When CuTiTeO5 (space group P21/c, monoclinic) is calculated with r2SCAN+rVV10, the unit-cell volume is 368.6 Å³ and the number of formula units Z is 4.

When CoZn5O6 (space group Cm, monoclinic) is calculated with r²SCAN (remark: not the ground state), the unit-cell volume is 283.5 Å³ and the number of formula units Z is 2.

We ran r²SCAN on Y2Co3Al (space group R-3m) and found that its unit-cell volume (hexagonal axes) is 302.6 Å³, its number of atoms in the cell is 18 and its volume per atom is 16.81 Å³.

We ran LDA on CdTiSeO6 (space group P312, trigonal) and found that its unit-cell volume is 101.6 Å³ and its number of formula units Z is 1.

When SrCa24Mg7O32 (space group Fmmm, orthorhombic) is calculated with r2SCAN0, the unit-cell volume is 3279 Å³, the number of formula units Z is 4 and the volume per atom is 12.81 Å³.

We ran HSE06 on MgAs2O6 (space group P-31m) and found that its unit-cell volume (9 atoms) is 89.37 Å³.

We ran r²SCAN on SrAuSn2 (space group Cmcm, orthorhombic) and found that its unit-cell volume is 443.0 Å³ and its number of formula units Z is 4.

When K2PH2 (space group Imm2, orthorhombic) is calculated with r²SCAN, the unit-cell volume is 480.2 Å³, the number of atoms in the cell is 20 and the volume per atom is 24.01 Å³.

When ZrNi2Si2 (space group I4/mmm, tetragonal) is calculated with HSE12, the unit-cell volume (Z = 2) is 134.3 Å³.

When Nb3CoAl3Ga2 (space group P-62m, hexagonal) is calculated with r²SCAN, the unit-cell volume is 138.2 Å³ and the number of atoms in the cell is 9.

When NaAlSiO4 (space group P1) is calculated with r2SCAN+rVV10, the unit-cell volume is 750.4 Å³ and the number of atoms in the cell is 56.

We ran r²SCAN on Cd4SSeTe2 (space group P3m1, trigonal) and found that its unit-cell volume is 248.2 Å³, its number of formula units Z is 1 and its volume per atom is 31.02 Å³.